Calculated properties

According to r²SCAN + SOC, n-type carriers in ZnIn₂SnP₄ [No. 121] has a maximum S²σ/τ at 300 K for abs(S) ≥ 100 μV/K of 1.2 ×10¹⁰ W/(m K² s) and a maximum S²σ/τ at 600 K for abs(S) ≥ 100 μV/K of 12 ×10¹⁰ W/(m K² s). At the r2SCAN level, MgCdP₂O₇ [No. 5] shows an average Bader volume per Mg atom of 4.8 Å³, an average Bader volume per Cd atom of 14.5 Å³, an average Bader volume per P atom of 2.7 Å³ and an average Bader volume per O atom of 14.4 Å³. According to r²SCAN+rVV10, Pm-3m TbMg(100) on F-43m ZnS(100), fit 2 (remark: this method failed a lab check: work of separation) has a W_sep of 3.41 J m-2. At the PET-MAD-S 1.6 (machine-learned potential) level, RhPt₅(100) surface [No. 65] (7.8 Å film) shows a surface energy γ of 2.05 J m-2. At the r2SCAN level, the (730) surface of Mg5Zn2O7 [Cmc21] shows a surface energy γ of 1.42 J m-2. According to r²SCAN+rVV10, C₉H₁₀N₄O₂ [No. 2] has a nearest-neighbour bond length d(H–N) of 1.02 Å, a nearest-neighbour bond length d(C–H) of 1.08 Å, a nearest-neighbour bond length d(C–N) of 1.16 Å, a nearest-neighbour bond length d(O–N) of 1.23 Å and a C–C nearest-neighbor distance of 1.38 Å. At the HSE06 level, AcAgO₂ [No. 194] shows a calculated E_g (direct) of 4.10 eV, a calculated fundamental gap including spin–orbit effects of 3.77 eV and a calculated minimum vertical band gap in the presence of SOC of 3.95 eV. According to AM05, a germanium-for-cobalt substitution in Heusler MnCo₂Sn (25% Ge) (remark: doubtful: the cells may differ in a second way, such as a distortion that only some of them made, so their differences needn't come from the stated change) has a density of electronic states g(E) within roughly 0.4 eV on either side of the Fermi level of 0.836 states/eV per atom, a DOS spin polarization near E_F of -19.24 %, a M_tot per cell of 8.863 μ_B and a largest atomic spin magnetic moment of 3.060 μ_B.